Computed values

1. orthorhombic SiS$_2$: PBEsol+D3 unit cell volume (Z = 4) 273.6 Å³
2. BaNi$_2$Ga (space group R$\bar{3}$m): SevenNet-0 (machine-learned potential) cell volume V (hexagonal axes) 262.3 Å³, number of atoms in the cell 12
3. ZnNiCu (space group Imma): PBEsol unit-cell volume 146.4 Å³, number of formula units Z 4, volume per atom 12.20 Å³
4. CaC2-type LuC$_2$: MACE-MPA-0 (machine-learned potential) cell volume (6 atoms) 75.97 Å³
5. Ca4SnAs (space group I4mm): MACE-MPA-0 (machine-learned potential) unit cell volume 363.7 Å³, number of atoms in the cell 12
6. K$_4$PtPd (space group R$\bar{3}$m): PET-MAD-S 1.6 (machine-learned potential) unit cell volume (hexagonal axes) 659.5 Å³, number of atoms in the cell 18
7. Ta$_2$Nb$_3$N$_5$ (space group Cm): PET-MAD-S 1.6 (machine-learned potential) unit cell volume 216.9 Å³, number of formula units Z 2
8. SmMnSi (space group P4/nmm): r²SCAN unit cell volume 121.6 Å³, number of atoms in the cell 6
9. In$_4$TeS$_3$ (space group Pm): PBEsol unit cell volume 201.9 Å³, number of atoms in the cell 8
10. HgTlSi$_5$As$_3$ (space group R3m): r2SCAN+rVV10 conventional cell volume (hexagonal axes) 3002 Å³, number of formula units Z 12, volume per atom 25.02 Å³
11. MgScTa (space group I4mm): MACE-MPA-0 (machine-learned potential) unit cell volume 125.1 Å³, number of atoms in the cell 6, volume per atom 20.85 Å³
12. Sb$_2$S$_3$ (space group C2/m): PBE+D3(BJ) conventional cell volume (20 atoms) 476.6 Å³
13. SrMoCO2 (space group P4/mmm): PET-OMAD-S (machine-learned potential) unit cell volume (5 atoms) 63.46 Å³, volume per atom 12.69 Å³
14. TaNbAu8 (space group P4/m): PBEsol volume of the conventional unit cell 171.2 Å³, number of formula units Z 1
15. wurtzite InAs: r2SCAN+rVV10 volume of the conventional unit cell (Z = 2) 112.5 Å³
16. LaSc$_{15}$In$_{16}$O$_{48}$ (space group R3): r2SCANh unit cell volume (hexagonal axes) 2942 Å³, number of atoms in the cell 240
17. BiSbTe3 (space group R3m): SevenNet-0+D3(BJ) (machine-learned potential) conventional cell volume (hexagonal axes) 486.6 Å³, number of atoms in the cell 15
18. Y2Zr2Ag (space group I4/mmm): HSE03 unit-cell volume (10 atoms) 252.9 Å³, volume per atom 25.29 Å³
19. tetragonal KZn4Sb3 (space group No. 123): r2SCAN+rVV10 unit cell volume (Z = 1) 205.7 Å³
20. Sc2AuZn (space group P4/mmm): MACE-MPA-0 (machine-learned potential) conventional cell volume 77.11 Å³, number of formula units Z 1
21. Y$_4$Mg$_3$Cu$_2$ (space group C2/m): r²SCAN unit cell volume 438.7 Å³, number of formula units Z 2
22. CuAlSnF$_7$ (space group P4/nmm): r2SCAN+rVV10 unit cell volume 313.2 Å³, number of formula units Z 2
23. Pt$_2$Ge (space group Pnma): PBEsol volume of the unit cell 183.9 Å³, number of formula units Z 4
24. Al2Si2S5O (space group Cm): HSE06 unit-cell volume (20 atoms) 350.0 Å³